Ga3AlSe4 [P3m1] (start: r²SCAN) was studied in GW (G0W0 from r²SCAN), where its calculated Eg equals 2.2 eV.